Computed values

Task: estimate the r²SCAN result for the 155Gd Mössbauer spectrum of GdNi5 [P6/mmm].
Answer: Gd IS (vs. SmPd3 source) 0.26 mm/s, Mössbauer quadrupole coupling of gadolinium 5.31 mm/s, Vzz(Gd) 12.1 ×10²¹ V/m² and gadolinium electric field gradient (EFG) asymmetry parameter 0.00